A15 Mo3Os (space group Pm-3n); r2SCAN, quasi-harmonic to first order, at constant pressure, with the electrons' part, if any; CP (r²SCAN, T = 300 K): 98.4 J/(mol K)
monoclinic Ta2MoTe6 (space group C2/m); r2SCAN+rVV10; hull distance: 21 meV/atom; cohesion energy: 4.56 eV per atom; DOS(EF): 0.27 per eV per atom; unrenormalized Sommerfeld coefficient γ0: 5.76 mJ/(mol K²); density ρ: 8.36 g/cm³; formation energy E_f calculated with spin–orbit coupling (SOC): -0.365 eV per atom
monoclinic Pd2Au (space group C2/c); DFT (r2SCAN); hull distance: 38 meV/atom; cohesion energy: 3.91 eV per atom; DOS(EF): 1.33 per eV per atom; unrenormalized Sommerfeld coefficient γ0: 9.42 mJ/(mol K²); density ρ: 14.32 g/cm³; formation energy E_f calculated with spin–orbit coupling (SOC): -0.046 eV per atom
Cu4TiTe4 (space group I-42m); r2SCAN, quasi-harmonic to first order, at constant pressure, with the electrons' part, if any; CP (r²SCAN, T = 300 K): 218.7 J/(mol K)
Ba2ZrSnO6 (space group Fm-3m); DFT (PBEsol); direction-averaged CLTE at room temperature: 7.363 ppm/K; macroscopic Grüneisen parameter at room temperature: 1.472; CP(T = 300 K): 208.8 J/(mol K); entropy (298.15 K): 245.5 J/(mol K)
tetragonal Cu2MnGaSe4 (space group I-42m); DFT (r2SCAN); phonon entropy at 50 K: 40.8 J/(mol K); phonon entropy at 100 K: 111.2 J/(mol K); phonon entropy at 200 K: 220.8 J/(mol K); phonon entropy at 298 K: 294.4 J/(mol K); phonon entropy at 600 K: 430.4 J/(mol K); phonon entropy at 1000 K: 531.2 J/(mol K)
cubic VWMoRu (space group F-43m); PET-OMAD-S (machine-learned potential); softest optical mode frequency at q = 0 (negative if unstable): 141.3 cm-1; direction-averaged CLTE at room temperature: 6.613 ppm/K; macroscopic Grüneisen parameter at room temperature: 1.939; CP(T = 300 K): 94.64 J/(mol K); entropy (298.15 K): 123.80 J/(mol K)
GaVO4 (space group Cmcm); PET-OMAD-S (machine-learned potential); direction-averaged CLTE at room temperature: 10.46 ppm/K; macroscopic Grüneisen parameter at room temperature: 1.118; CP(T = 300 K): 110.16 J/(mol K); entropy (298.15 K): 102.84 J/(mol K)
Cu5AuZn4 (space group P4/mmm); DFT (r2SCAN); hull distance: 25 meV/atom; cohesion energy: 2.97 eV per atom; DOS(EF): 0.25 per eV per atom; unrenormalized Sommerfeld coefficient γ0: 5.8 mJ/(mol K²); density ρ: 10.03 g/cm³; formation energy E_f calculated with spin–orbit coupling (SOC): -0.098 eV per atom
orthorhombic Ca3Ga4Al4 (space group Immm); DFT (r2SCAN); hull distance: 60 meV/atom; cohesion energy: 3.29 eV per atom; DOS(EF): 0.25 per eV per atom; unrenormalized Sommerfeld coefficient γ0: 6.5 mJ/(mol K²); density ρ: 3.70 g/cm³
tetragonal MgPt5Si (space group P4/mmm); DFT (r2SCAN); hull distance: 11 meV/atom; cohesion energy: 5.66 eV per atom; DOS(EF): 0.60 per eV per atom; unrenormalized Sommerfeld coefficient γ0: 9.80 mJ/(mol K²); density ρ: 15.86 g/cm³; formation energy E_f calculated with spin–orbit coupling (SOC): -0.658 eV per atom
tetragonal HfNi2Si2 (space group I4/mmm), uniaxial strain ∥ [100]: -1.5%; PBEsol+DMFT; γel: 5.700 mJ/(mol K²)
monoclinic Pb(N3)Cl (space group P2_1/m); DFT (r2SCAN); phonon entropy at 50 K: 26.0 J/(mol K); phonon entropy at 100 K: 61.5 J/(mol K); phonon entropy at 200 K: 115.0 J/(mol K); phonon entropy at 298 K: 152.0 J/(mol K); phonon entropy at 600 K: 223.5 J/(mol K); phonon entropy at 1000 K: 281.5 J/(mol K)
tetragonal Ti8Co2PdSb4 (space group I-42m); DFT (r2SCAN); hull distance: 55 meV/atom; cohesion energy: 4.61 eV per atom; DOS(EF): 0.53 per eV per atom; unrenormalized Sommerfeld coefficient γ0: 18.8 mJ/(mol K²); density ρ: 6.88 g/cm³; formation energy E_f calculated with spin–orbit coupling (SOC): -0.527 eV per atom
rhombohedral RbCd3(CO3)4 (space group R32); DFT (r2SCAN); hull distance: 65 meV/atom; cohesion energy: 4.89 eV per atom; DOS(EF): 0.30 per eV per atom; unrenormalized Sommerfeld coefficient γ0: 14.2 mJ/(mol K²); density ρ: 4.22 g/cm³
tetragonal Ba3Sc2O6 (space group I4/mmm); DFT (r2SCAN); molar heat capacity at constant volume at 50 K: 55 J/(mol K); molar heat capacity at constant volume at 100 K: 122 J/(mol K); molar heat capacity at constant volume at 200 K: 199 J/(mol K); molar heat capacity at constant volume at 298 K: 233 J/(mol K); molar heat capacity at constant volume at 600 K: 262 J/(mol K); molar heat capacity at constant volume at 1000 K: 270 J/(mol K)
cubic RhCuZnGa (space group F-43m); DFT (r2SCAN); hull distance: 75 meV/atom; cohesion energy: 3.76 eV per atom; DOS(EF): 0.39 per eV per atom; unrenormalized Sommerfeld coefficient γ0: 3.68 mJ/(mol K²); density ρ: 9.53 g/cm³
monoclinic Ba2Pd3Al9 (space group C2/c); DFT (r2SCAN); hull distance: 79 meV/atom; cohesion energy: 3.99 eV per atom; DOS(EF): 0.22 per eV per atom; unrenormalized Sommerfeld coefficient γ0: 7.4 mJ/(mol K²); density ρ: 5.20 g/cm³
amorphous C54H46 at 1.783 g/cm³; r2SCAN+rVV10 (remark: a learned potential made the glass); phonon entropy at room temperature: 0.640 k_B per atom; zero-point vibrational energy: 235 meV/atom
orthorhombic MnFeCuGe2 (space group Pmma); DFT (r2SCAN); hull distance: 72 meV/atom; cohesion energy: 3.93 eV per atom; DOS(EF): 0.45 per eV per atom; unrenormalized Sommerfeld coefficient γ0: 5.35 mJ/(mol K²); density ρ: 7.64 g/cm³
Cu7Mn11O24 (space group C2/m); r2SCAN+U; hull distance: 30 meV/atom; DOS(EF): 0.20 per eV per atom; unrenormalized Sommerfeld coefficient γ0: 19.7 mJ/(mol K²); density ρ: 5.45 g/cm³
tetragonal BaCu2As2 (space group I4/mmm); DFT (r2SCAN); molar heat capacity at constant volume at 50 K: 55.5 J/(mol K); molar heat capacity at constant volume at 100 K: 95.5 J/(mol K); molar heat capacity at constant volume at 200 K: 116.0 J/(mol K); molar heat capacity at constant volume at 298 K: 120.5 J/(mol K); molar heat capacity at constant volume at 600 K: 123.5 J/(mol K); molar heat capacity at constant volume at 1000 K: 124.5 J/(mol K)
tetragonal Zr2Cu3 (space group P4/nmm); DFT (r2SCAN); hull distance: 59 meV/atom; cohesion energy: 4.74 eV per atom; DOS(EF): 0.34 per eV per atom; unrenormalized Sommerfeld coefficient γ0: 3.95 mJ/(mol K²); density ρ: 7.69 g/cm³; vs measured: Zr2Cu3 (amorphous): Sommerfeld coefficient = 3.4 ×10⁻⁴ k_B/K per atom (specific heat)
MnFe3Co (space group Cm); PBEsol+DMFT; γel: 34.370 mJ/(mol K²)
Sr2LaAuO6 (space group P21/c), element: Au; a learned potential, harmonic, on a structure that the potential relaxed and DFT didn't; upper-to-lower edge frequency ratio of the lowest phonon band gap (machine-learning potential, 1 if no gap): 1.11; MLIP zero-point energy E_ZPE: 55.7 meV/atom; vibrational entropy at 298 K from a machine-learning potential: 242 J/(mol K); average vibrational frequency of Au from a machine-learning potential: 210 cm-1; 1D u_rms (Au, 298 K, ML potential): 0.055 angstrom
tetragonal Sc5PdGa2 (space group I4/mcm); DFT (r2SCAN); hull distance: 62 meV/atom; cohesion energy: 4.33 eV per atom; DOS(EF): 0.70 per eV per atom; unrenormalized Sommerfeld coefficient γ0: 13.20 mJ/(mol K²); density ρ: 4.74 g/cm³
rhombohedral Sc3Hf4TaN8 (space group R-3m); DFT (r2SCAN); hull distance: 48 meV/atom; cohesion energy: 7.19 eV per atom; DOS(EF): 0.26 per eV per atom; unrenormalized Sommerfeld coefficient γ0: 9.6 mJ/(mol K²); density ρ: 10.47 g/cm³; formation energy E_f calculated with spin–orbit coupling (SOC): -1.950 eV per atom
Ag2In2TeS3 (space group C2); r2SCAN+rVV10; molar heat capacity at constant volume at 50 K: 82.4 J/(mol K); molar heat capacity at constant volume at 100 K: 132.8 J/(mol K); molar heat capacity at constant volume at 200 K: 175.2 J/(mol K); molar heat capacity at constant volume at 298 K: 187.2 J/(mol K); molar heat capacity at constant volume at 600 K: 196.0 J/(mol K); molar heat capacity at constant volume at 1000 K: 198.4 J/(mol K)
tetragonal SrZrPt2 (space group P4/mmm); DFT (r2SCAN); hull distance: 67 meV/atom; cohesion energy: 5.70 eV per atom; DOS(EF): 0.51 per eV per atom; unrenormalized Sommerfeld coefficient γ0: 4.84 mJ/(mol K²); density ρ: 10.84 g/cm³; formation energy E_f calculated with spin–orbit coupling (SOC): -0.954 eV per atom
orthorhombic DyCr6Ge6 (space group Amm2); DFT (r2SCAN); DOS(EF): 0.32 per eV per atom; unrenormalized Sommerfeld coefficient γ0: 9.9 mJ/(mol K²); density ρ: 7.37 g/cm³; total moment (4f moments not included): 0.00 μB per formula unit
orthorhombic Ni3Ir (space group Pnma); DFT (r2SCAN); hull distance: 15 meV/atom; cohesion energy: 5.27 eV per atom; DOS(EF): 0.96 per eV per atom; unrenormalized Sommerfeld coefficient γ0: 9.04 mJ/(mol K²); density ρ: 13.09 g/cm³; formation energy E_f calculated with spin–orbit coupling (SOC): -0.002 eV per atom
ScCuIn (space group P-62m); DFT (r2SCAN); hull distance: 0.0 meV/atom; cohesion energy: 3.87 eV per atom; DOS(EF): 0.33 per eV per atom; unrenormalized Sommerfeld coefficient γ0: 2.31 mJ/(mol K²); density ρ: 6.71 g/cm³